First-principles data

DFT (r2SCAN) run on AgAlTi₂S₆ (space group No. 162) finished: volume of the unit cell (Z = 1) = 200.2 Å³, volume per atom = 20.02 Å³
HISS run on HfRuCoAl (space group No. 44) finished: volume of the conventional unit cell (Z = 2) = 112.6 Å³
hybrid DFT (HSE06) run on Rb₄TlBr₅ (space group No. 79) finished: cell volume = 831.4 Å³, number of atoms in the cell = 20, volume per atom = 41.57 Å³
DFT (PBEsol) run on TiTa₃C₄ (space group No. 12) finished: conventional cell volume (16 atoms) = 171.6 Å³
DFT (r2SCAN) run on RbCr₃O₆ (space group No. 12) finished: unit cell volume = 482.4 Å³, number of formula units Z = 4
DFT (r2SCAN) run on Mn₃CoSi (space group No. 198) finished: cell volume V = 248.2 Å³, number of atoms in the cell = 20
hybrid DFT (HSE06) run on GdGaO₃ (space group No. 12) finished: volume of the unit cell = 258.1 Å³, number of formula units Z = 4, volume per atom = 12.90 Å³
PET-OMAD-S (machine-learned potential) run on Ru₃Pt (space group No. 44) finished: unit cell volume = 109.6 Å³, number of atoms in the cell = 8
r2SCAN+U run on ZnFeSi₂O₆ (space group No. 15) finished: conventional cell volume = 453.2 Å³, number of formula units Z = 4
DFT (r2SCAN) run on LuSeF (space group No. 62) finished: unit cell volume = 242.9 Å³, number of formula units Z = 4
DFT (PBEsol) run on Rb₂AgInBr₆ (space group No. 225) finished: unit cell volume (40 atoms) = 1280 Å³
DFT (PBEsol) run on Sn3Ge2C (space group I-4m2) finished: unit cell volume = 286.3 Å³, number of formula units Z = 2, volume per atom = 23.85 Å³
r2SCAN+U run on GdBiV₂O₈ (space group No. 119) finished: volume of the conventional unit cell (Z = 2) = 337.2 Å³
DFT (r2SCAN) run on BaHfH₆ (space group No. 13) finished: unit cell volume (16 atoms) = 180.5 Å³
PET-MAD-S 1.6 (machine-learned potential) run on HfZr₂TiO₈ (space group No. 121) finished: cell volume V (24 atoms) = 264.0 Å³
optB86b-vdW run on InBr (space group Cmcm) finished: volume of the conventional unit cell (Z = 4) = 253.8 Å³
DFT (PBEsol) run on Ru₃Ni₂GeSi₄ (space group No. 38) finished: unit cell volume = 242.4 Å³, number of atoms in the cell = 20
DFT (r2SCAN) run on SrCu4P3 (space group P4/mmm) finished: unit cell volume = 122.6 Å³, number of formula units Z = 1, volume per atom = 15.33 Å³
DFT (r2SCAN) run on Cd₅SSe₃Te (space group No. 107) finished: volume of the conventional unit cell (20 atoms) = 473.8 Å³
vdW-DF run on RuTi₃CN (space group No. 38) finished: volume of the unit cell = 154.2 Å³, number of atoms in the cell = 12
DFT (r2SCAN) run on Gd₂NH₃ (space group No. 122) finished: conventional cell volume = 321.1 Å³, number of atoms in the cell = 24
r2SCAN+D3(BJ) run on zinc-blende BeS finished: volume of the unit cell (8 atoms) = 114.4 Å³, volume per atom = 14.30 Å³
DFT (PBEsol) run on Be2Si2PSb3 (space group C2) finished: volume of the unit cell (16 atoms) = 351.2 Å³
DFT (r2SCAN) run on BeGa₂SnP₄ (space group No. 82) finished: unit-cell volume (Z = 2) = 321.6 Å³, volume per atom = 20.10 Å³
DFT (PBEsol) run on Pd₅Cu₂Sb (space group No. 139) finished: conventional cell volume (Z = 2) = 229.8 Å³
r2SCAN+U run on ZnNiAl₄O₈ (space group No. 216) finished: cell volume V = 528.6 Å³, number of atoms in the cell = 56
PET-OMat-S (machine-learned potential) run on YIn₇N₈ (space group No. 123) finished: volume of the unit cell = 213.2 Å³, number of atoms in the cell = 16
hybrid DFT (HSE06) run on InGa₂BSb₄ (space group No. 160) finished: conventional cell volume (hexagonal axes) = 661.0 Å³, number of formula units Z = 3
r2SCAN+U run on LiNi₄O₅ (space group No. 87) finished: unit-cell volume (Z = 2) = 176.2 Å³
rVV10 run on Ti₃S₂Te₄ (space group No. 156) finished: unit cell volume (Z = 1) = 228.0 Å³
CHGNet 0.3.0 (machine-learned potential) run on SiO₂ (space group No. 56) finished: conventional cell volume = 336.3 Å³, number of atoms in the cell = 24
DFT (PBEsol) run on V₅S₄ (space group No. 87) finished: volume of the unit cell (18 atoms) = 244.5 Å³